First-principles data

1. WYSr2O6 [P2_1/c]: r2SCAN+U electrons per atom (filled shells, Y 4d) 1.3, band centre from the valence band top (filled shells, Y 4d) -4.71 eV, electrons per atom (filled shells, W 5d) 3.2, band centre from the valence band top (filled shells, W 5d) -5.41 eV, electrons per atom (filled shells, O 2p) 5.1, band centre from the valence band top (filled shells, O 2p) -4.20 eV
2. ScHf5N5 [C2/m]: DFT-r2SCAN elastic constant (C44) 148 GPa, elastic constant (C55) 157 GPa, elastic constant (C66) 136 GPa, elastic constant (C15) 0.0 GPa, elastic constant (C25) 3.3 GPa, elastic constant (C35) 1.3 GPa
3. monoclinic ZrO2, defect pair of Si at the Zr position and an O-site vacancy (Si_Zr–V_O): DFT-HSE06 (remark: another spin is within 0.1 eV) net spin moment (charge -2) 0 μB
4. IrRhSrSi2 [I-4m2]: DFT-r2SCAN field gradient Vzz (Si) 2.02 ×10²¹ V/m², field gradient's asymmetry (Si) 0.41
5. Ba3Ge2N2 [P21/m]: DFT-r2SCAN bulk modulus 45 GPa
6. NaBS2O8 [P2/c], Na interstitial (Na_i), in the growth regime where the defect forms most readily: r2SCAN with HSE06 band edges (remark: further charges may be stable) formation energy with Fermi level in mid gap 1.84 eV
7. GaF3 [P6_3/mmc]: DFT-HSE06 calculated least direct gap 7.50 eV, calculated band gap with spin-orbit coupling 7.49 eV; vs lab value: GaF3 (R-3c): band gap 9.8 eV; GaF3 (rhombohedral, R-3c): band gap 9.6 eV
8. SrSn2Sb2 [R-3m]: r2SCAN+rVV10 nearest neighbours (Sn–Sb) 2.96 Å, nearest neighbours (Sr–Sb) 3.34 Å
9. CoZrB4 [Pbam]: DFT-r2SCAN plasma frequency 2.87 eV, rms Fermi velocity 2.98 ×10⁵ m/s, resistivity times mean free path 19.2 ×10⁻¹⁶ Ω m², lowest plasma frequency 2.27 eV, highest plasma frequency 3.33 eV, resistivity times mean free path along best axis 14.6 ×10⁻¹⁶ Ω m²
10. Mn2Ac2S5 [C2/m]: DFT-r2SCAN net moment 0.00 μB/atom
11. Rb3TaS4 [Pnma]: r2SCAN+rVV10 electron mass (along a) 1.8 m_e, electron mass (along c) 2.7 m_e, electron mass (along b) 3.5 m_e
12. NiCu2N2F4 [P2/m], start: HSE06: spin-polarised G0W0@HSE06 margin from the conduction edge up to the lowest empty d level by G0W0 from HSE06 1.93 eV